Task: estimate the r²SCAN result for V₂Fe₃Al [P4/mmm, tetragonal] (remark: other calculations of this phase find no net moment).
Answer: magnetic moment 1.04 μB/formula unit